| crystal | symmetry | case | theory | result |
|---|---|---|---|---|
| hexagonal boron nitride | P-6m2 | under uniaxial strain of +1.5% in the [0001] direction | LDA | lowest optical-branch frequency at the BZ center (negative for an imaginary mode) 50.27 cm^-1 |
| Be2HgZnS4 | R3m | - | r²SCAN | lowest optical-branch frequency at the BZ center (negative for an imaginary mode) 31.17 cm^-1; one-third of the trace of the high-frequency dielectric tensor 5.892; long-wavelength refractive index n_∞ averaged over polarisation directions 2.427 |
| tetragonal lanthanum silver fluoride LaAgF4 | P4/mmm | - | WC | lowest optical-branch frequency at the BZ center (negative for an imaginary mode) 73.05 cm^-1 |
| tetragonal Ta-V-W-Cr compound Ta2V2WCr | P4mm | - | r²SCAN | lowest optical-branch frequency at the BZ center (negative for an imaginary mode) 13.02 cm^-1 |
| orthorhombic scandium indium yttrium nitride Sc3InYN5 | Imm2 | - | PBE0 | lowest optical-branch frequency at the BZ center (negative for an imaginary mode) 104.9 cm^-1 |
| Ti2Ge5C7 | R3m | - | PBEsol | lowest optical-branch frequency at the BZ center (negative for an imaginary mode) 52.11 cm^-1; one-third of the trace of the high-frequency dielectric tensor 11.10; long-wavelength refractive index n_∞ averaged over polarisation directions 3.331 |
| orthorhombic chromium disilicide | Fddd | +3% (001) biaxial strain, out-of-plane dimension fixed | r²SCAN | lowest optical-branch frequency at the BZ center (negative for an imaginary mode) 171.1 cm^-1 |
| hexagonal Rh-Ru-Pt compound RhRu6Pt | P-6m2 | - | PET-OMat-S (machine-learned potential) | lowest optical-branch frequency at the BZ center (negative for an imaginary mode) 98.07 cm^-1 |
| AgAlO2 | P63/mmc | +3% uniaxial strain along [0001], other dimensions held | PBEsol+D3(BJ) | lowest optical-branch frequency at the BZ center (negative for an imaginary mode) 59.74 cm^-1; one-third of the trace of the high-frequency dielectric tensor 6.189; long-wavelength refractive index n_∞ averaged over polarisation directions 2.488; signed birefringence (n_ε − n_ω) -0.082 |
| GaCl | C2/m | +2.4% shear strain between [100] and [010] | r2SCAN+D3(BJ) | lowest optical-branch frequency at the BZ center (negative for an imaginary mode) 61.17 cm^-1 |
| cubic V-Pt-Ga compound V6PtGa | Pm-3 | - | PBEsol | lowest optical-branch frequency at the BZ center (negative for an imaginary mode) 137.4 cm^-1 |
| tetragonal Pd-Au-Ag-In compound PdAuAgIn | I-4m2 | -3.6% biaxial strain parallel to (100) | r²SCAN | lowest optical-branch frequency at the BZ center (negative for an imaginary mode) 100.2 cm^-1 |